| Formula | Space group | Method | Result |
|---|---|---|---|
| Cu₇SrZn₅ | Imm2 | DFT (r2SCAN) | nearest neighbours (Zn–Zn) 2.42 Å; nearest neighbours (Cu–Cu) 2.48 Å; nearest neighbours (Cu–Zn) 2.49 Å; nearest neighbours (Sr–Cu) 3.12 Å |
| AuCs₅O₂Pd | P4/mmm | r2SCAN+rVV10 | nearest neighbours (Pd–O) 2.04 Å; nearest neighbours (Cs–O) 2.77 Å; nearest neighbours (Cs–Au) 3.98 Å |
| Cl₆CrKTl₂ | P2₁/c | r2SCAN+U+rVV10 | nearest neighbours (Cr–Cl) 2.36 Å; nearest neighbours (K–Cl) 2.98 Å; nearest neighbours (Tl–Cl) 3.15 Å |
| MoNa₂O₄Sc | P2/m | r2SCAN+U | nearest neighbours (Sc–O) 2.13 Å; nearest neighbours (Mo–O) 2.16 Å; nearest neighbours (Na–O) 2.39 Å |
| Br₂Cl₂Cs₂Sr | I4/mmm | r2SCAN+rVV10 | nearest neighbours (Sr–Cl) 2.79 Å; nearest neighbours (Sr–Br) 3.01 Å; nearest neighbours (Cs–Br) 3.53 Å |
| C₉H₈Cl₃NO₂ | P1̄ | r2SCAN+rVV10 | nearest neighbours (C–Cl) 1.72 Å |
| HoZn₃ | Pnma | DFT (r2SCAN) | nearest neighbours (Zn–Zn) 2.54 Å; nearest neighbours (Ho–Zn) 2.95 Å |
| Au₃Ga₂Zn | Pmmn | DFT (r2SCAN) | nearest neighbours (Au–Ga) 2.59 Å; nearest neighbours (Au–Zn) 2.60 Å |
| MoTaW₁₄ | Cmmm | DFT (r2SCAN) | nearest neighbours (W–W) 2.73 Å; nearest neighbours (Ta–W) 2.75 Å; nearest neighbours (W–Mo) 2.75 Å |
| Ba₂Bi₂La₂P | I4/mmm | r2SCAN+rVV10 | nearest neighbours (La–P) 2.77 Å; nearest neighbours (Ba–P) 3.16 Å; nearest neighbours (Ba–Bi) 3.58 Å |
| SrLa2ThN4 | Fmm2 | DFT (r2SCAN) | nearest neighbours (Th–N) 2.41 Å; nearest neighbours (La–N) 2.55 Å; nearest neighbours (Sr–N) 2.61 Å |
| K2NpS4 | I4/mmm | r2SCAN+rVV10 | nearest neighbours (Np–S) 2.43 Å; nearest neighbours (K–S) 3.17 Å |